Computed values

Q: What does DFT (PBEsol) give for SrY2O4 (space group Pnma) (temperature: 300)?
A: The κL along the c axis at 300 K from the phonon BTE with PBEsol is 2.62 W m⁻¹ K⁻¹.
Experimentally, it has a thermal conductivity of 7.6 W/(m K) (polycrystal, 300 K, 98.8% dense, laser flash).